compound  space group  system  method  remark  result
Mg$_{6}$GaGe$_{2}$  P$\bar{6}$2m  -  DFT-r2SCAN  -  volume 19.9 Å³ per atom
HgZn3Te4  Pmn21  -  r2SCAN+rVV10  -  density 6.36 g/cm³; energy above competing phases 9 meV/atom; cohesive energy 2.41 eV/atom
cristobalite-type BAsO$_{4}$  -  -  DFT-r2SCAN  -  hole self-trapping energy 0.92 eV; depth of the self-trapped hole's level 2.37 eV
Al$_{2}$Se$_{5}$  I4/m  -  DFT-PBEsol  -  mean electronic relative permittivity 10.25; long-wavelength refractive index (mean over directions) 3.202
Zn8GaAl6  P-3  -  DFT-r2SCAN  -  electrons per atom (filled shells, Zn 3d) 10; band centre from the Fermi level (filled shells, Zn 3d) -8.09 eV; electrons per atom (filled shells, Ga 4s) 1.5; band centre from the Fermi level (filled shells, Ga 4s) -5.08 eV; electrons per atom (filled shells, Ga 4p) 2.1; band centre from the Fermi level (filled shells, Ga 4p) -3.82 eV
Cs$_{4}$Zn$_{4}$As$_{3}$P  Imm2  -  MACE-MPA-0 (machine-learned potential)  -  bulk modulus 28 GPa
chalcopyrite Ga$_{2}$AsP  I$\bar{4}$2d  V$_\text{As}$  r2SCAN with HSE06 band edges  further charges may be stable  zero phonon line (electron capture at charge +1) 1.04 eV; relaxation energy (electron capture at charge +1) 0.38 eV; mean phonon energy (electron capture at charge +1) 16 meV; lower bound on the Huang Rhys factor (electron capture at charge +1) 23.8; classical barrier to nonradiative capture (electron capture at charge +1) 0.29 eV; emission peak if radiative (electron capture at charge +1) 0.66 eV
Ag$_{2}$C$_{2}$O$_{5}$  P1  -  DFT-r2SCAN  -  computed band gap 2.24 eV
CaCuAu3  I4mm  -  DFT-r2SCAN  -  interband ε2 (3 eV) 8.0; interband ε2 (5 eV) 5.3
Al$_{3}$Sc (111)/Sn-terminated 211 MAX-type Zr$_{2}$SnC (0001) interface  -  -  r2SCAN+rVV10  -  work of separation 2.10 J/m²; work of adhesion (at most twice the metal's surface energy) 2.10 J/m²; contact angle 66.5 degrees; spacing 2.50 Å
R-3m Y2C(10-14) on F-43m GaSb(110)  -  -  r2SCAN+rVV10  this method failed a lab check: work of separation  work of separation 1.54 J/m²
La$_{8}$GaGe$_{2}$  C2/m  -  DFT-r2SCAN  -  states at the Fermi level per eV per atom of its element (La 5d) 0.89; states at the Fermi level per eV per atom of its element (La 4f) 0.11; states at the Fermi level per eV per atom of its element (Ga 4s) 0.018; states at the Fermi level per eV per atom of its element (Ga 4p) 0.33; states at the Fermi level per eV per atom of its element (Ge 4s) 0.026; states at the Fermi level per eV per atom of its element (Ge 4p) 0.22
LiCd$_{2}$GaS$_{4}$  I$\bar{4}$2m  -  DFT-r2SCAN  -  gap slope with pressure 54.3 meV/GPa; computed gap slope with log volume -2.83 eV; computed least direct gap slope with log volume -2.83 eV; hydrostatic bulk modulus 52.2 GPa
La$_{4}$AsS$_{2}$  Cmcm  -  r2SCAN+rVV10  -  energy above hull 90 meV/atom; cohesive energy 5.59 eV/atom; density 5.88 g/cm³
Ba$_{2}$Zn$_{2}$Bi$_{2}$O  P6$_{3}$/mmc  -  r2SCAN+rVV10  -  volume 27.3 Å³ per atom
PbS (100) [Fm$\bar{3}$m]/PbZrO$_{3}$ (001) [Pbam] junction  -  -  r2SCAN+rVV10  -  work of separation 1.27 J/m²; shortest distance across 2.62 Å; interface dipole 0.29 eV
Ni$_{2}$PtAg$_{3}$Bi$_{6}$  R$\bar{3}$  ε$_{biax}$ = +1% in the (0001) plane  DFT-PBEsol  without LO-TO splitting  highest zone-center phonon frequency 182 cm⁻¹
Rb$_{3}$Pa$_{3}$HfSe$_{8}$  R$\bar{3}$m  -  r2SCAN+rVV10  -  field gradient Vzz (Rb) -5.88 ×10²¹ V/m²; field gradient's asymmetry (Rb) 0.12; quadrupole coupling size (Rb) 19.0 MHz; highest NQR line (Rb) 9.52 MHz; field gradient Vzz (Hf) -3.20 ×10²¹ V/m²; field gradient's asymmetry (Hf) 0.00
Ba$_{2}$Fe$_{2}$O$_{5}$  P4/mmm  ++−− spin pattern  PBEsol+U  -  computed band gap 0.29 eV
CsAtCl$_{6}$  R$\bar{3}$m  -  r2SCAN+rVV10  -  electron mass (in the ab plane) 1.5 m_e; electron mass (along c) 0.68 m_e
Y$_{3}$TiRu$_{4}$  P4/mmm  -  DFT-PBEsol  -  bulk modulus 143 GPa
Ca3Rh  Pnma  -  DFT-r2SCAN  -  reflectance (450 nm) 49 %; reflectance (550 nm) 51 %; reflectance (633 nm) 54 %; reflectance (650 nm) 54 %
AgSnTeO$_{6}$  C2/c  -  DFT-r2SCAN  -  formation energy -1.07 eV per atom
BaCu$_{2}$Zn$_{9}$  I4$_{1}$/amd  -  DFT-r2SCAN  -  computed band gap 0.00 eV
Y2RhP  Amm2  -  DFT-r2SCAN  -  interband ε2 (0.5 eV) 29; interband ε2 (0.75 eV) 36; interband ε2 (1 eV) 35; interband ε2 (1.25 eV) 24; interband ε2 (1.5 eV) 17; interband ε2 (2 eV) 16
BaSn$_{2}$O$_{3}$  C2/c  -  DFT-r2SCAN  -  energy above hull 83 meV/atom; cohesive energy 4.82 eV/atom; density 5.60 g/cm³; formation energy with spin-orbit coupling -1.963 eV/atom
wurtzite SiC  -  holes  HSE06 with spin–orbit coupling  -  Seebeck coefficient at 900 K (doping 1e+18 per cm³) 727 μV/K; Seebeck coefficient at 900 K (doping 1e+19 per cm³) 529 μV/K; Seebeck coefficient at 900 K (doping 1e+20 per cm³) 332 μV/K; Seebeck coefficient at 900 K (doping 1e+21 per cm³) 153 μV/K
KMnMoO$_{4}$F  Pna2$_{1}$  -  DFT-r2SCAN  not an altermagnet  spin polarisation of a current along its best direction 0.00 %; largest altermagnetic splitting 0.00 eV; mean altermagnetic splitting 0.000 eV
Ca$_{8}$AsP$_{3}$I$_{4}$  R$\bar{3}$m  I$_\text{As}$  r2SCAN+rVV10 with HSE06 band edges  further charges may be stable  unpaired electrons (charge +2) 0.00; unpaired electrons (charge +1) 1
TaPd$_{5}$(310) surface  C2/m  -  DFT-r2SCAN  -  work function 4.81 eV
GeAsSe  Pnna  at a temperature of 600 K  r2SCAN+rVV10  -  median free path (heat carriers) 22 nm; median speed (heat carriers) 1.7 km/s; median lifetime (heat carriers) 12 ps
KFeCr$_{2}$O$_{8}$  P$\bar{3}$  -  r2SCAN+U  -  electron density of states mass 6.4 m_e; effective density of conduction states at 300 K 4.1e+20 per cm³; distance to the next conduction band of its spin 0.10 eV; hole mass 5.1 m_e; hole density of states mass 6.4 m_e; effective density of valence states at 300 K 4e+20 per cm³